crystal & symmetry & theory & remark & result \\
\hline
BaMg2Sn2O7 & I4/mmm & r2SCAN meta-GGA & - & unit-cell volume 295.9 Å³; number of formula units Z 2; volume per atom 12.33 Å³ \\
chalcopyrite CdSnP2 & I-42d & DFT (PBEsol) & - & unit cell volume (16 atoms) 401.4 Å³ \\
trigonal Ti$_3$Ta$_2$N$_4$ & P$\bar{3}$m1 & r2SCAN meta-GGA & - & conventional cell volume 96.93 Å³; number of formula units Z 1; volume per atom 10.77 Å³ \\
cubic double perovskite strontium aluminum tantalate & - & DFT (PBEsol) & - & unit-cell volume (40 atoms) 470.5 Å³; volume per atom 11.76 Å³ \\
CrB-type LaGa & Cmcm & r2SCAN meta-GGA & - & unit cell volume 224.3 Å³; number of atoms in the cell 8 \\
Ta2O5 & I4/mmm & DFT (PBE) & - & cell volume V 263.1 Å³; number of atoms in the cell 14 \\
2H-tantalum(IV) telluride & - & r²SCAN+D4 & - & unit-cell volume 168.4 Å³; number of atoms in the cell 6 \\
tetragonal Sr$_2$K$_2$NiO$_2$Te$_2$ & I4/mmm & HISS & not the ground state & cell volume (Z = 2) 422.7 Å³; volume per atom 23.48 Å³ \\
monoclinic MgGeO$_3$ (magnesium metagermanate) & P2$_1$/m & SevenNet-0+D3(BJ) (machine-learned potential) & - & unit cell volume 121.4 Å³; number of formula units Z 2 \\
rhombohedral BaSr$_2$Mn$_2$O$_8$ & R3m & DFT (PBEsol) & - & volume of the conventional unit cell (hexagonal axes) 550.2 Å³; number of formula units Z 3; volume per atom 14.11 Å³ \\
monoclinic PbGdF$_5$ & C2/c & r2SCAN meta-GGA & - & cell volume V 402.9 Å³; number of formula units Z 4; volume per atom 14.39 Å³ \\
hexagonal SrCo$_2$Al$_9$ & P6/mmm & DFT (PBE) & - & cell volume 211.7 Å³; number of formula units Z 1 \\
rhombohedral MgHg$_2$ZnSe$_4$ & R3m & DFT (PBEsol) & - & unit-cell volume (hexagonal axes) 635.2 Å³; number of atoms in the cell 24 \\
orthorhombic Ca$_2$CoRh$_4$B$_4$ & Fmmm & r2SCAN meta-GGA & - & unit cell volume 569.4 Å³; number of atoms in the cell 44; volume per atom 12.94 Å³ \\
orthorhombic HfCoGa$_2$ & Cmcm & PET-OMat-S (machine-learned potential) & - & cell volume V (16 atoms) 245.5 Å³ \\
orthorhombic Sc$_7$PbB$_{12}$Bi & Pmm2 & r²SCAN+rVV10 & - & unit-cell volume (42 atoms) 519.5 Å³ \\
trigonal HgIn & P$\bar{3}$m1 & r²SCAN+rVV10 & - & conventional cell volume (6 atoms) 150.8 Å³ \\
CoNi2Ga & P4/mmm & PET-OMat-S (machine-learned potential) & - & cell volume 45.82 Å³; number of formula units Z 1 \\
tetragonal SmAgIn$_2$ & I4/mmm & r2SCAN meta-GGA & - & unit cell volume 378.2 Å³; number of atoms in the cell 16; volume per atom 23.64 Å³ \\
hexagonal cadmium(II) telluride & - & DFT (PBE) & - & cell volume V (4 atoms) 145.7 Å³ \\
TiCu2Ir & Fm-3m & DFT-LDA & - & unit cell volume (16 atoms) 202.8 Å³ \\
tetragonal Ni$_4$Al & I4/m & PET-OMat-S (machine-learned potential) & - & volume of the conventional unit cell 111.6 Å³; number of formula units Z 2; volume per atom 11.16 Å³ \\
trigonal Mg$_2$HgO$_3$ & P$\bar{3}$m1 & DFT (PBEsol) & - & unit-cell volume (6 atoms) 65.67 Å³ \\
SnCu & P6/mmm & PET-OMat-S (machine-learned potential) & - & conventional cell volume (6 atoms) 118.2 Å³ \\